Simulation summary

Ta5Ni [Cmmm] by PBEsol+DMFT => electronic heat capacity coefficient γ 13.632 mJ/(mol K²)
ordered TiGe1.5Si0.5 [C2221] by r²SCAN => energy above hull 77 meV/atom, cohesive energy 4.69 eV/atom, states at Fermi level 0.35 per eV per atom, unenhanced Sommerfeld coefficient 2.49 mJ/(mol K²), density 6.16 g/cm³